Simulation summary

- Bi1 O24 P6 Ta3 (space group R3, No. 146): r2SCAN elastic constant (C11) 108 GPa, elastic constant (C12) 30.0 GPa, elastic constant (C13) 43.8 GPa, elastic constant (C33) 74.6 GPa, elastic constant (C44) 48.8 GPa, elastic constant (C14) -16.3 GPa
- NaV3O6 (space group P-1): r2SCAN+SOC magnetic anisotropy constant 0.023 MJ/m³, magnetic anisotropy energy 0.0053 meV per magnetic atom, spin magnetisation 0.42 T
- Ca2 Pt2 Si1 (space group Fdd2, No. 43): r2SCAN width of hyperbolic range 0.00 eV, mean interband ε2 from 800 to 2500 nm 36
- Co1 Fe1 Ga1 Mn1 (space group Pmmm, No. 47): r2SCAN nearest neighbours (Fe–Ga) 2.57 Å, nearest neighbours (Mn–Co) 2.57 Å
- stannite Cu2ZnGeSe4 (space group I-42m), Li on Zn's site, in the growth that favours it most: r2SCAN with HSE06 band edges formation energy with Fermi level in mid gap 0.17 eV
- Bi2 Sb1 Se3 Y6 (space group C2/m, No. 12): r2SCAN+rVV10 elastic constant (C11) 166 GPa, elastic constant (C12) 24.2 GPa, elastic constant (C13) 27.1 GPa, elastic constant (C22) 125 GPa, elastic constant (C23) 65.8 GPa, elastic constant (C33) 124 GPa
- Ge2 N6 Sr5 (space group C2/c, No. 15), at a temperature of 300 K: r2SCAN frequency below which heat is carried (50%) 97 cm-1, frequency below which heat is carried (90%) 407 cm-1
- La3 O14 Ti4 Y1 (space group R-3m, No. 166): r2SCAN formation energy -3.6 eV per atom
- C16H12N2OS (space group P-1, No. 2): r2SCAN+rVV10 formation energy 0.0 eV per atom
- Na2SrSn4 (space group C2/c): r2SCAN unscreened plasma energy of free electrons 2.39 eV, least unscreened plasma energy over polarisations 0.54 eV, lowest plasmon 12.02 eV, sunlight absorbed by an opaque piece 48 %, daylight through a 10 nm film 23 %, width of hyperbolic range 0.51 eV
- hexagonal ZnO(10-10)/zircon GdVO4(110) junction: r2SCAN+rVV10 with HSE06 band edges (remark: 4f levels left out) valence offset (film less substrate) 0.852 eV, conduction offset (film less substrate) -1.09 eV
- gadolinium scandate (space group Pnma, No. 62): r2SCAN net magnetic moment 0.0 μB per atom